Computed values

monoclinic Cu2GeS3
functional: HSE
unit cell volume: 447.6 Å³
number of atoms in the cell: 24

TaNb15 (Cmmm)
functional: r²SCAN
unit cell volume (32 atoms): 576.6 Å³

Ga2Al4N3As3 (Cm)
functional: GGA-PBEsol
unit cell volume: 382.8 Å³
number of formula units Z: 2

HfZr5Ga3N3 (Cm)
functional: GGA-PBEsol
unit cell volume (Z = 2): 376.2 Å³
volume per atom: 15.68 Å³

Y6ScAlN8 (R-3m)
functional: PET-OMAD-S (machine-learned potential)
unit cell volume (hexagonal axes): 630.2 Å³
number of atoms in the cell: 48

Mg3V2O8 (Cmce)
functional: r²SCAN+U+rVV10
unit cell volume (Z = 4): 566.8 Å³
volume per atom: 10.90 Å³

AuHf4N3 (P63/mmc)
functional: r²SCAN
unit cell volume: 219.2 Å³
number of formula units Z: 2
volume per atom: 13.70 Å³

Sn3Pb3C4Ge2 (Pmm2)
functional: BEEF-vdW
unit cell volume: 269.8 Å³
number of atoms in the cell: 12